Calculated properties

- CuNi$_4$O$_5$ (copper nickel oxide) [C2/m, No. 12]: r2SCAN+U unit-cell volume (Z = 2) 184.2 Å³, volume per atom 9.210 Å³
- C$_3$NTa$_4$ [P6$_3$/mmc, No. 194]: DFT-r2SCAN unit-cell volume (Z = 2) 177.8 Å³
- TaFeIr2 [I-4m2]: DFT-PBEsol (remark: not the ground state) unit-cell volume (8 atoms) 111.0 Å³, volume per atom 13.87 Å³
- Mg$_3$ZnSn$_2$O$_8$ (magnesium zinc tin oxide) [R$\bar{3}$m, No. 166]: rigid-ion Morse (force field) unit-cell volume (hexagonal axes, 42 atoms) 483.3 Å³
- Li12PuN6 [R-3]: DFT-r2SCAN unit-cell volume (hexagonal axes, 57 atoms) 594.5 Å³
- VSCl [C2/m]: r2SCAN+rVV10 unit-cell volume 240.0 Å³, number of formula units Z 4
- Ir-Ag compound IrAg$_7$ [Fm$\bar{3}$m, No. 225]: HISS unit-cell volume (Z = 4) 543.2 Å³
- TiCoNi2Ge2 [P4mm]: PET-OMat-S (machine-learned potential) unit-cell volume (6 atoms) 80.34 Å³, volume per atom 13.39 Å³